First-principles data

GePt₂Ti (No. 11); the learned potential PET-MAD, at its own relaxed structure and not DFT's; volume in a learned potential, at its own relaxed structure 15.88 Å³ per atom; formation energy in a learned potential, at its own relaxed structures -0.694 eV per atom; energy above rivals in a learned potential, at its own relaxed structures 176 meV per atom
Ru₄Te₅ (No. 6); the learned potential PET-MAD, at its own relaxed structure and not DFT's; volume in a learned potential, at its own relaxed structure 21.53 Å³ per atom; formation energy in a learned potential, at its own relaxed structures -0.144 eV per atom; energy above rivals in a learned potential, at its own relaxed structures 184 meV per atom